Simulation summary

Formula & Space group & Case & Functional & Result \\
\hline
Ba-Al compound Ba₇Al₁₀ & No. 166 & Zn_Al defect (site 2 of 3), 1 in 20 & r²SCAN & substitution energy 0.2 eV \\
Tb-Rh-Sn compound Tb₂Rh₃Sn₅ & No. 36 & - & r²SCAN & elastic constant (C11) 182 GPa; elastic constant (C12) 82.2 GPa; elastic constant (C13) 94.4 GPa; elastic constant (C22) 174 GPa; elastic constant (C23) 66.6 GPa; elastic constant (C33) 158 GPa \\
La₂PdGe₂ (lanthanum palladium germanide) & No. 12 & (010) face, 6.6 Å film & vdW-DF3-opt1 & work function 3.6 eV \\
RbCuPaS₃ (rubidium copper protactinium sulfide) & No. 63 & - & HSE & calculated least direct gap 2.05 eV \\
Fe-Al compound FeAl & No. 123 & - & r²SCAN & mean energy of a set of vacancies 1.61 eV \\
K2RaAm2O7 & I4/mmm & - & r²SCAN & sizes of spin moments (with spin-orbit coupling, Am) 3.57 μB \\
FePSe & No. 14 & - & r²SCAN & formation energy -0.4 eV/atom \\
Y2CuFeO6 & P21/c & (11-3) surface, ending in O over 3 O, from the bulk band edges & r2SCAN+U & surface electron affinity 5.2 eV \\
CoMoF₇ (cobalt molybdenum fluoride) & No. 2 & - & r2SCAN+U+rVV10 & volume 13 Å³/atom \\
ordered Mg₀.₂₅Zn₀.₇₅Al₃ & No. 123 & - & r²SCAN & unscreened plasma energy of free electrons 10.33 eV; least unscreened plasma energy over polarisations 9.97 eV; lowest plasmon 15.45 eV; plasmonic quality −ε1/ε2 at 633 nm 1.1; sunlight absorbed by an opaque piece 11 %; daylight through a 10 nm film 8 % \\
Na3Sr2UO6 & C2/m & - & r2SCAN+U & mean Bader charge (Na) 0.87 e; mean Bader charge (Sr) 1.55 e; mean Bader charge (U) 2.69 e; mean Bader charge (O) -1.40 e \\
Ba3ZrS5 & I4/mcm & - & HSE & calculated least direct gap 2.34 eV; calculated band gap with spin-orbit coupling 2.34 eV \\